Cu2ZnO4 [Pbcm] by r²SCAN → electron effective mass along [001] 0.42 m_0, effective electron mass in the b direction 1.6 m_0, electron effective mass along a 14 m_0
Cs₂BiSb₂ [Fmmm] by r2SCAN+rVV10 → electron effective mass along a 1.1 m_0, effective electron mass in the b direction 2.7 m_0, electron effective mass along [001] 6.7 m_0
RaNbF₆ [C2/m] by r²SCAN → electron effective mass m* along a direction tilted 16° from the reciprocal axis a* 9.4 m_0, electron effective mass along a direction 16° from [001] 11 m_0, effective electron mass in the b direction 12 m_0
Rb₂AgCl₃ [Pnma] by r2SCAN+rVV10 → effective electron mass in the b direction 0.38 m_0, electron effective mass along a 0.49 m_0, electron effective mass along [001] 0.51 m_0
Cs₅AgI₄ [I4/mmm] by r2SCAN+rVV10 → in-plane electron effective mass m*_ab 0.35 m_0
C₁₄H₁₆N₁₄Zn [C2/m] by r2SCAN+rVV10 → electron effective mass along a direction 2° from [001] 1.5 m_0, effective electron mass in the b direction 1.9 m_0, electron effective mass m* along a direction tilted 2° from the reciprocal axis a* 4.8 m_0
LiCo₂O₄ [P2/m] by r2SCAN+U → effective electron mass in the b direction 2.1 m_0, electron effective mass at 13° from the a axis 5.3 m_0, electron effective mass in a direction tilted 13 degrees from the perpendicular to the ab plane 19 m_0
InWO₄ [Cmmm] by r2SCAN+U → electron effective mass along a 0.99 m_0, electron effective mass along [001] 1.4 m_0, effective electron mass in the b direction 3.1 m_0